Formula, Symmetry, System, Theory, Result
tetragonal Bi₈Nb₁₆Ta₂₈Cs, P4/mmm, element: Cs, "r2SCAN, harmonic", "upper-to-lower edge frequency ratio of the lowest phonon band gap (r2SCAN, 1 if no gap) 1; zero-point energy (ZPE) calculated with r2SCAN 23.1 meV/atom; vibrational entropy S_vib at 298 K (r2SCAN) 2162 J/(mol K); average vibrational frequency of Cs (r2SCAN) 40 cm^-1; average force constant of the Cs atoms from the r2SCAN meta-GGA 15 N/m"
Sc4SbTe3, P63/mmc, -, "r2SCAN, harmonic", "upper-to-lower edge frequency ratio of the lowest phonon band gap (r2SCAN, 1 if no gap) 1.22; zero-point energy (ZPE) calculated with r2SCAN 27.1 meV/atom; vibrational entropy S_vib at 298 K (r2SCAN) 292.0 J/(mol K)"
Be2GeSiAs4, I-4, -, r²SCAN, S_vib at 50 K 14.4 J/(mol K); S_vib at 100 K 53.6 J/(mol K); S_vib at 200 K 131.2 J/(mol K); S_vib at 298 K 192.8 J/(mol K); S_vib at 600 K 318.4 J/(mol K); S_vib at 1000 K 417.6 J/(mol K)
orthorhombic Co₆WTa, Pmm2, -, PBEsol+DMFT, electronic heat capacity coefficient 46.440 mJ/(mol K²)
CoPtCu6, P-6m2, -, PBEsol+DMFT, electronic heat capacity coefficient 60.568 mJ/(mol K²)
monoclinic VTaTi₂C₄, P2/m, -, r²SCAN, E above hull 48 meV/atom; energy of cohesion 7.37 eV atom⁻¹; DOS at E_F 0.36 per eV per atom; unenhanced Sommerfeld coefficient γ 6.72 mJ/(mol K²); ρ 7.72 g/cm³; DFT+SOC formation energy -0.815 eV atom⁻¹
tetragonal RhCo₂Ti₃, P4/mmm, -, r²SCAN, E above hull 0.0 meV/atom; energy of cohesion 5.37 eV atom⁻¹; DOS at E_F 0.72 per eV per atom; unenhanced Sommerfeld coefficient γ 10.14 mJ/(mol K²); ρ 7.29 g/cm³
orthorhombic Mn₂TiB₄, Immm, -, r²SCAN, E above hull 31 meV/atom; energy of cohesion 5.84 eV atom⁻¹; DOS at E_F 0.26 per eV per atom; unenhanced Sommerfeld coefficient γ 4.34 mJ/(mol K²); ρ 5.61 g/cm³